DFT results

- SnCuLaS3 (P21/m, #11): r²SCAN C11 91.8 GPa, C12 23.5 GPa, C13 28.6 GPa, C22 117 GPa, C23 33.9 GPa, C33 66.7 GPa
- zinc indium telluride (ZnIn2Te4) (P-42m, #111): r2SCAN+rVV10 energy separation ΔE to the next valence band 0.00 eV
- Sn3ZnPd4Ca2 (P-4m2, #115): r²SCAN tin 5p occupation number per atom 3.1, occupied Sn 5p band centre relative to EF -2.83 eV
- La5P3Te (Cmcm): HSE density 5.59 g/cm³
- Ru6NbY5 (Immm, #71): r²SCAN volume-normalised absorption cross-section of a small spherical particle in water over 400–700 nm 14 μm²/μm³, volume-normalised absorption cross-section of a small spherical particle in water over 700–1350 nm 7.4 μm²/μm³
- Sr2Ca6Pd (Fm-3m): r²SCAN net magnetic moment μ 0.14 Bohr magnetons per atom
- Sr2Cu2Zn (Immm): r²SCAN room-temperature resistivity 27.0 μΩ cm
- Mg2Ni2Ga (C2/c): r²SCAN (remark: metallic, and in good metals electrons carry most of the heat) Pugh ratio (K/G) 2.15, longitudinal wave velocity 5.27 km/s, transverse sound velocity 2.82 km/s, Debye velocity 3.15 km/s, characteristic Debye temperature Θ 380 K, minimum lattice thermal conductivity κ_min 1.0 W/m-K
- V6CrAl2 (P-3m1): r²SCAN electric field gradient (EFG) Vzz at chromium nuclei 0.48 ×10²¹ V/m², quadrupole asymmetry parameter for chromium 0.75, size of the Cr NMR quadrupolar coupling CQ 1.73 MHz, maximum chromium nuclear quadrupole resonance (NQR) frequency 0.941 MHz, electric field gradient (EFG) Vzz at aluminum nuclei -1.22 ×10²¹ V/m², quadrupole asymmetry parameter for aluminum 0.33
- CdSrMgMoO6 (F-43m): r2SCAN+D3(BJ) (remark: doubtful) average high-frequency dielectric constant 5.485, long-wavelength index of refraction (isotropic average) 2.342
- K2GeF6 (P-3m1), interstitial Ge: r2SCAN with HSE06 band edges charge-state transition level (2+/0) referenced to the VBM 4.99 eV, charge-state transition level (2+/0) under the CBM 3.76 eV, acceptor ionization energy (0/-) 7.29 eV, charge-state transition level (0/-) under the CBM 1.46 eV
- VMn3I8 (R-3m, #166): r2SCAN+U+rVV10 formation energy -0.83 eV per atom
- In7CuSr2 (P-4m2, #115): r²SCAN real permittivity ε′ at 633 nm -5.7, imaginary relative permittivity (2nk) at 633 nm 27
- Zn2CdMg2S5 (I-4m2, #119), (101) surface: r²SCAN surface energy per unit area 0.66 J m⁻²
- Cr3Ca2O8 (P-1, #2): r2SCAN+U band gap pressure coefficient -6.5 meV/GPa, computed band gap volume deformation potential 0.90 eV, computed direct-gap volume deformation potential aV 0.13 eV, d ln M/d ln V 0.45, B 139 GPa
- Pd9Ti2Ge (P4/mmm, #123): r²SCAN nearest-neighbour Ti–Pd distance 2.73 angstrom, nearest-neighbour Pd–Pd distance 2.74 angstrom, nearest-neighbour Pd–Ge distance 2.75 angstrom